DFT results

## FeCoMn$_{4}$ [P2$_{1}$/m]
GGA-PBEsol results
remark: doubtful
magnetic moment per atom: 0.1 Bohr magnetons per atom

## Cd$_{2}$Sn$_{2}$AsP$_{3}$ [C2]
r²SCAN results
magnetic moment per atom: 0.0 Bohr magnetons per atom

## Ca$_{3}$CrS$_{5}$ [P6$_{3}$/mcm]
r²SCAN results
magnetic moment per atom: 0.0 Bohr magnetons per atom

## Ni$_{6}$ZnAl [P-6m2]
r²SCAN results
magnetic moment per atom: 0.3 Bohr magnetons per atom

## Gd3Bi2O8 [Cm]
r²SCAN results
magnetic moment per atom: 0.0 Bohr magnetons per atom

## Ge$_{10}$Si$_{3}$O$_{26}$ [P4$_{2}$/mnm]
r²SCAN results
magnetic moment per atom: 0.0 Bohr magnetons per atom

## Cr4Pd [I4/mmm]
r2SCAN+rVV10 results
magnetic moment per atom: 0.0 Bohr magnetons per atom

## Sc$_{4}$CSb$_{2}$ [I4/mmm]
r²SCAN results
magnetic moment per atom: 0.2 Bohr magnetons per atom

## InAs [Pbam]
r²SCAN results
magnetic moment per atom: 0.0 Bohr magnetons per atom

## Ni$_{3}$Cu [I4/mmm]
TM results
magnetic moment per atom: 0.4 Bohr magnetons per atom

## MgBePb$_{2}$As$_{4}$ [I-4]
r2SCAN+rVV10 results
magnetic moment per atom: 0.0 Bohr magnetons per atom

## TiW$_{3}$Re$_{2}$ [P-3m1]
r²SCAN results
magnetic moment per atom: 0.0 Bohr magnetons per atom